Task: estimate the HISS result for ordered PbS0.5Se0.25Te0.25 (I-4m2, #119) (at 1.5 GPa).
Answer: computed bandgap 0.5 eV

Q: What does HSE06 give for Br4KMnTl (P21/m, #11)?
A: The computed bandgap is 4.7 eV.